First-principles data

Within r2SCAN+rVV10, K₄BeP₂ (R3̄m) is found to have a phonon free energy Fph(50 K) of 33 meV/atom, a phonon free energy Fph(100 K) of 28 meV/atom, a phonon free energy Fph(200 K) of 5 meV/atom, a phonon free energy Fph(298 K) of -28 meV/atom, a phonon free energy Fph(600 K) of -172 meV/atom and a phonon free energy Fph(1000 K) of -421 meV/atom.

Within r²SCAN, Tb₃Si₂S₈I (C2/c) is found to have a phonon free energy Fph(50 K) of 42 meV/atom, a phonon free energy Fph(100 K) of 38 meV/atom, a phonon free energy Fph(200 K) of 20 meV/atom, a phonon free energy Fph(298 K) of -7 meV/atom, a phonon free energy Fph(600 K) of -131 meV/atom and a phonon free energy Fph(1000 K) of -353 meV/atom.

Within r2SCAN+rVV10, Cs4CuAgAs2 (C2/m) is found to have a phonon free energy Fph(50 K) of 13 meV/atom, a phonon free energy Fph(100 K) of 3 meV/atom, a phonon free energy Fph(200 K) of -34 meV/atom, a phonon free energy Fph(298 K) of -82 meV/atom, a phonon free energy Fph(600 K) of -274 meV/atom and a phonon free energy Fph(1000 K) of -590 meV/atom.

In2(C2O4)(SeO3)2·4H2O (P-1) was studied in r2SCAN+rVV10, where its phonon free energy Fph(50 K) equals 148 meV/atom, its phonon free energy Fph(100 K) equals 146 meV/atom, its phonon free energy Fph(200 K) equals 138 meV/atom, its phonon free energy Fph(298 K) equals 123 meV/atom, its phonon free energy Fph(600 K) equals 52 meV/atom and its phonon free energy Fph(1000 K) equals -88 meV/atom.

lutetium manganite (Pnma) was studied in r2SCAN+U, where its phonon free energy Fph(50 K) equals 63 meV/atom, its phonon free energy Fph(100 K) equals 61 meV/atom, its phonon free energy Fph(200 K) equals 52 meV/atom, its phonon free energy Fph(298 K) equals 34 meV/atom, its phonon free energy Fph(600 K) equals -54 meV/atom and its phonon free energy Fph(1000 K) equals -228 meV/atom.

MgPt₅P (P4/mmm) was studied in r²SCAN, where its phonon free energy Fph(50 K) equals 30 meV/atom, its phonon free energy Fph(100 K) equals 25 meV/atom, its phonon free energy Fph(200 K) equals 5 meV/atom, its phonon free energy Fph(298 K) equals -27 meV/atom, its phonon free energy Fph(600 K) equals -166 meV/atom and its phonon free energy Fph(1000 K) equals -410 meV/atom.

HfTi3C4 (Pm-3m) was studied in r²SCAN, where its phonon free energy Fph(50 K) equals 77 meV/atom, its phonon free energy Fph(100 K) equals 77 meV/atom, its phonon free energy Fph(200 K) equals 71 meV/atom, its phonon free energy Fph(298 K) equals 60 meV/atom, its phonon free energy Fph(600 K) equals -11 meV/atom and its phonon free energy Fph(1000 K) equals -158 meV/atom.

Within r²SCAN, C15 TiCo2 (Fd-3m) is found to have a phonon free energy Fph(50 K) of 37 meV/atom, a phonon free energy Fph(100 K) of 35 meV/atom, a phonon free energy Fph(200 K) of 20 meV/atom, a phonon free energy Fph(298 K) of -5 meV/atom, a phonon free energy Fph(600 K) of -124 meV/atom and a phonon free energy Fph(1000 K) of -340 meV/atom.

Within r²SCAN, double perovskite NaLa₂TaO₆ is found to have a phonon free energy Fph(50 K) of 56 meV/atom, a phonon free energy Fph(100 K) of 54 meV/atom, a phonon free energy Fph(200 K) of 42 meV/atom, a phonon free energy Fph(298 K) of 22 meV/atom, a phonon free energy Fph(600 K) of -78 meV/atom and a phonon free energy Fph(1000 K) of -267 meV/atom.

Within r²SCAN, Sc₂VO₄(AsO₄) (I4̄m2) is found to have a phonon free energy Fph(50 K) of 76 meV/atom, a phonon free energy Fph(100 K) of 74 meV/atom, a phonon free energy Fph(200 K) of 67 meV/atom, a phonon free energy Fph(298 K) of 52 meV/atom, a phonon free energy Fph(600 K) of -28 meV/atom and a phonon free energy Fph(1000 K) of -188 meV/atom.

NiU₂O₆ (P321) was studied in r2SCAN+U, where its phonon free energy Fph(50 K) equals 56 meV/atom, its phonon free energy Fph(100 K) equals 55 meV/atom, its phonon free energy Fph(200 K) equals 44 meV/atom, its phonon free energy Fph(298 K) equals 25 meV/atom, its phonon free energy Fph(600 K) equals -70 meV/atom and its phonon free energy Fph(1000 K) equals -254 meV/atom.

Be₂Sn₂AsP₃ (C2) was studied in r²SCAN, where its phonon free energy Fph(50 K) equals 53 meV/atom, its phonon free energy Fph(100 K) equals 51 meV/atom, its phonon free energy Fph(200 K) equals 39 meV/atom, its phonon free energy Fph(298 K) equals 18 meV/atom, its phonon free energy Fph(600 K) equals -84 meV/atom and its phonon free energy Fph(1000 K) equals -276 meV/atom.

sodium orthoniobate (C2/m) was studied in r²SCAN, where its phonon free energy Fph(50 K) equals 60 meV/atom, its phonon free energy Fph(100 K) equals 58 meV/atom, its phonon free energy Fph(200 K) equals 49 meV/atom, its phonon free energy Fph(298 K) equals 32 meV/atom, its phonon free energy Fph(600 K) equals -59 meV/atom and its phonon free energy Fph(1000 K) equals -236 meV/atom.

NaBS2O8 (P2/c) was studied in r²SCAN, where its phonon free energy Fph(50 K) equals 104 meV/atom, its phonon free energy Fph(100 K) equals 103 meV/atom, its phonon free energy Fph(200 K) equals 95 meV/atom, its phonon free energy Fph(298 K) equals 81 meV/atom, its phonon free energy Fph(600 K) equals 10 meV/atom and its phonon free energy Fph(1000 K) equals -133 meV/atom.

Zr₃Cu₄Si₄ (Immm) was studied in r²SCAN, where its phonon free energy Fph(50 K) equals 41 meV/atom, its phonon free energy Fph(100 K) equals 38 meV/atom, its phonon free energy Fph(200 K) equals 24 meV/atom, its phonon free energy Fph(298 K) equals 0.0 meV/atom, its phonon free energy Fph(600 K) equals -115 meV/atom and its phonon free energy Fph(1000 K) equals -327 meV/atom.

Zn₂AlCr₃S₈ (R3̄m) was studied in r²SCAN, where its phonon free energy Fph(50 K) equals 47 meV/atom, its phonon free energy Fph(100 K) equals 45 meV/atom, its phonon free energy Fph(200 K) equals 34 meV/atom, its phonon free energy Fph(298 K) equals 14 meV/atom, its phonon free energy Fph(600 K) equals -88 meV/atom and its phonon free energy Fph(1000 K) equals -282 meV/atom.